Within vdW-DF2, NaNbO3 (R3c) is found to have a unit cell volume (hexagonal axes) of 384.8 Å³ and a number of formula units Z of 6.

Within HSE06, AuCuIn4 (P4/mmm) is found to have a unit cell volume (6 atoms) of 134.8 Å³ and a volume per atom of 22.47 Å³.